Calculated properties

At the PBE+U level, CdCr2P2O10 [Fddd] shows a volume of the unit cell (120 atoms) of 1334 Å³.
At the DFT-LDA level, the tantalum niobium carbide TaNbC2 [P-6m2] shows a unit cell volume of 44.33 Å³ and a number of formula units Z of 1.
At the SevenNet-0 (machine-learned potential) level, ScAuAg2 [P4mm] shows a volume of the unit cell of 75.86 Å³ and a number of formula units Z of 1.
According to HSEsol, the nickel aluminum germanide NiAlGe [F-43m] has a unit cell volume of 170.4 Å³, a number of atoms in the cell of 12 and a volume per atom of 14.20 Å³.
According to r2SCAN meta-GGA, the zirconium tantalum nitride ZrTaN3 [P6/mmm] has a conventional cell volume (Z = 2) of 151.2 Å³.
According to r²SCAN+rVV10, the tin sulfide SnS2 [P2_1/c] has a cell volume V of 327.9 Å³ and a number of formula units Z of 4.
At the r²SCANh level, Rb2VO3 [Cmce] shows a unit cell volume (Z = 8) of 928.3 Å³ and a volume per atom of 19.34 Å³.
At the PET-OMat-S (machine-learned potential) level, cubic PrO2 shows a cell volume V of 187.2 Å³ and a number of formula units Z of 4.
According to DFT (PBEsol), the europium ruthenium silicide EuRu2Si2 [I4/mmm] has a unit cell volume of 168.7 Å³ and a number of formula units Z of 2.
At the DFT (PBE) level, tetragonal MoB shows a conventional cell volume (Z = 8) of 166.2 Å³.
At the DFT (PBE) level, the ruthenium silicide RuSi2 [Fm-3m] shows a cell volume V (12 atoms) of 183.6 Å³.
According to r2SCAN meta-GGA, MnRuPtAl intermetallic [F-43m] has a cell volume V (Z = 4) of 222.2 Å³ and a volume per atom of 13.89 Å³.
At the PBE+U level, Eu2STe [P4/mmm] shows a volume of the unit cell of 129.1 Å³ and a number of atoms in the cell of 4.
According to HSEsol, K2AgI3 [Pnma] has a unit cell volume of 911.8 Å³ and a number of formula units Z of 4.
According to HSE06 hybrid DFT, the hafnium platinum oxide HfPtO4 [I4_1md] has a unit cell volume (24 atoms) of 280.7 Å³.
According to HSE06 hybrid DFT, L10 NiPt [P4/mmm] has a volume of the conventional unit cell of 27.18 Å³ and a number of formula units Z of 1.
At the WC level, Zn4S2SeTe [Amm2] shows a unit cell volume (16 atoms) of 352.6 Å³.
According to DFT (PBEsol), Mg3AlGaSe6 [R3m] has a cell volume V (hexagonal axes, 33 atoms) of 798.0 Å³ and a volume per atom of 24.18 Å³.
According to DFT-LDA, 8H-ZnS has a cell volume V of 299.3 Å³ and a number of atoms in the cell of 16.
According to MACE-MPA-0 (machine-learned potential), BaSb2O6 [P4/mmm] has a unit cell volume (9 atoms) of 132.3 Å³ and a volume per atom of 14.71 Å³.
According to r²SCAN+U+rVV10, Cu2MnBr8 [P-1] has a volume of the unit cell of 301.3 Å³ and a number of atoms in the cell of 11.
According to DFT-LDA, the molybdenum tin sulfide MoSnS4 [I-4] has a volume of the conventional unit cell of 305.3 Å³ and a number of formula units Z of 2.
According to r²SCAN+U, Ni4TiGeO8 [F-43m] has a cell volume of 571.2 Å³ and a number of atoms in the cell of 56.
At the MACE-MPA-0 (machine-learned potential) level, CdCuO2 [I-42d] shows a volume of the unit cell (Z = 4) of 226.6 Å³ and a volume per atom of 14.16 Å³.